Sr5P3F (P63/mcm) was studied in r2SCAN + spin-orbit coupling, where its intrinsic Seebeck coefficient along the a axis at 900 K equals 458 μV/K and its Seebeck coefficient along c at zero doping and T = 900 K equals 366 μV/K.
Within HSE06 + spin-orbit coupling, CuInTeS (R3m) is found to have an intrinsic Seebeck coefficient along the a axis at room temperature of -20 μV/K, an intrinsic Seebeck coefficient along the a axis at 600 K of -22 μV/K, an intrinsic Seebeck coefficient along the a axis at 900 K of -17 μV/K, a Seebeck coefficient along c at zero doping and T = 300 K of -36 μV/K, a Seebeck coefficient along c at zero doping and T = 600 K of -63 μV/K and a Seebeck coefficient along c at zero doping and T = 900 K of -83 μV/K.
orthorhombic SiP2 (Pbam) was studied in HSE06 + spin-orbit coupling, where its Seebeck coefficient along c at zero doping and T = 900 K equals -886 μV/K.
Cu2ZnSiTe3S (Cm) was studied in HSE06 + spin-orbit coupling, where its undoped Seebeck coefficient along the best-conducting direction at 600 K equals -17 μV/K, its undoped Seebeck coefficient along the best-conducting direction at 900 K equals -70 μV/K, its Seebeck coefficient S of the undoped material at 600 K along the axis of second-highest conductivity equals -324 μV/K, its Seebeck coefficient S of the undoped material at 900 K along the axis of second-highest conductivity equals -222 μV/K, its 600 K undoped thermopower along the axis of third-highest σ equals -596 μV/K and its 900 K undoped thermopower along the axis of third-highest σ equals -399 μV/K.